Ba3SiS3O2 [Cmm2, #35]
functional: PBEsol+D4
remark: doubtful: the cell and its end members may not have kept one structure
mixing enthalpy with respect to P-43m Ba3SiO5 and P-43m Ba3SiS5: -22.14 meV atom⁻¹

Al2Te2IBr [Cm, #8]
functional: r2SCAN+rVV10
energy separation between the two highest valence bands: 0.06 eV

NaMnSe2 [I-4m2, #119]
functional: HSE06
average volume per atom: 24.3 Å3/atom

Co13Ga3(100) [Amm2, #38], top layer Co3Ga, then 4 Co
functional: r²SCAN
electron work function: 4.36 eV

Bi4GeS7 [P-3m1, #164]
functional: r2SCAN shifted to the HSE06 gap+SOC
long-wavelength refractive index: 4.04
electronic part of the relative permittivity (ε_el): 16.3
index of refraction n for 589 nm light: 4.65
long-wavelength birefringence: 0.331
birefringence at a wavelength of 589 nm: 0.475
energy at which direct absorption first reaches 1 per micrometre: 0.89 eV

BaGa2GeO6 [R-3, #148]
functional: PBEsol
average volume per atom: 13.8 Å3/atom

BeCdGeO4 [I-4, #82]
functional: PBEsol
average volume per atom: 12.0 Å3/atom

SrIrO4 [P21/c]
functional: r²SCAN
average volume per atom: 14.7 Å3/atom

Bi3Te4 [R-3m, #166]
functional: r2SCAN+rVV10
Im ε_inter at ħω = 3 eV: 12
Im ε_inter at ħω = 5 eV: 2.2

La2NbAsO8 [I-4m2, #119], under biaxial strain of -1% in the (100) plane
functional: HSE06
calculated direct band gap: 6.131 eV

NaRhZrO4 [Imma, #74], self-localized hole
functional: r²SCAN
energy gain of the trapped state over the delocalized state: 0.28 eV
E_t − E_v: 0.90 eV
lattice deformation energy: 0.62 eV

Ra3SrCa2Se3Te3 [Cm, #8]
functional: PBEsol
remark: doubtful
CBM effective mass: 0.38 m_0

CsTlTcFCl5 [P4mm, #99]
functional: HISS
remark: doubtful: the run may have ended in a false, metastable or unconverged electronic or spin state
calculated band gap E_g: 0.00 eV

tetragonal SnO2(110)/P-AuBr(001)
functional: r2SCAN+rVV10
work of separation W_sep: 0.281 J/m2
smallest cross-interface atomic separation: 2.90 Å
interface dipole (ID): 0.526 eV

TiNb3O6 [R-3, #148]
functional: r2SCAN+U+SOC
remark: The undoped crystal's own electrons and holes change the coefficient by 10 μV/K or more up to 10¹⁸ per cm³ at 600 K and up to 10²⁰ at 900 K, and the second set's often at heavier doping and lower temperature too. Those values hang on the gap, and on giving electrons and holes the same relaxation time. HSE06 gives these bands a gap of 1.36 eV
undoped thermopower S at 600 K with relaxation time inversely proportional to the DOS: 305 μV K⁻¹
undoped thermopower S at 900 K with relaxation time inversely proportional to the DOS: 165 μV K⁻¹

Mg3MnTe4 [P-4m2]
functional: r2SCAN+rVV10
magnetization M: 0.00 μB/atom